Calculated properties

When YZr₂TaSnC₃ (P6₃mc) is calculated with DFT-r2SCAN, the unit cell volume (Z = 2) is 249.9 Å³.